Calculated properties

r²SCAN run on In8Sb [I4/mmm] finished: interband imaginary permittivity ε″ at 0.5 eV = 163, interband imaginary permittivity ε″ at 0.75 eV = 88, interband imaginary permittivity ε″ at 1 eV = 72, interband imaginary permittivity ε″ at 1.25 eV = 42, interband imaginary permittivity ε″ at 1.5 eV = 35, interband imaginary permittivity ε″ at 2 eV = 20
r²SCAN run on Ta4RhIr3 [Pmmm] finished: interband imaginary permittivity ε″ at 3 eV = 25, interband imaginary permittivity ε″ at 5 eV = 14